Computed values

monoclinic TiSrO₃ (P2₁/m), -3% uniaxial deformation along [001]; HISS; theoretical minimum vertical band gap: 6.712 eV; vs experiment: unstrained TiSrO3 (Pm-3m): smallest direct gap 3.74 eV (photoelectrolysis quantum efficiency)
monoclinic Tl₃Ca₃SeS₂Cl₃ (Cm), -1% uniaxial deformation along [100]; HSE; theoretical minimum vertical band gap: 3.546 eV
C10H20MgO12 (P-1), at 1 GPa; HSE06+D3(BJ); theoretical minimum vertical band gap: 4.214 eV; hole conductivity effective mass (directional harmonic mean): 3.728 m_0
orthorhombic SnGeTe₂ (Fdd2); HISS+SOC; theoretical minimum vertical band gap: 0.688 eV
rhombohedral In₂Mg₂O₅ (R3m), +3% uniaxial deformation along [0001]; DD-r2SCANH; theoretical minimum vertical band gap: 4.342 eV
tetragonal LaGe₂NbO₈ (I4̄m2); HSE; theoretical minimum vertical band gap: 4.093 eV
monoclinic CdAg₂GeSe₃Te (Cm), +0.5% uniaxial deformation along [100]; r²SCAN (remark: doubtful: the gap is so narrow that the bands may be crossed or inverted); theoretical minimum vertical band gap: 0.132 eV
hexagonal Sr₃BPO₃ (P6₃/mmc); HSE; theoretical minimum vertical band gap: 3.177 eV
3R-Lu₂CCl₂; TASK; theoretical minimum vertical band gap: 1.893 eV
orthorhombic Sn₂H₆Cl₅SeTa (Cmc2₁); PBEsol0+SOC; theoretical minimum vertical band gap: 4.034 eV
trigonal AuLaSeSO₈ (P3m1); GGA-PBEsol; theoretical minimum vertical band gap: 1.457 eV
MgZn3Po4 (P-43m); TASK; theoretical minimum vertical band gap: 1.175 eV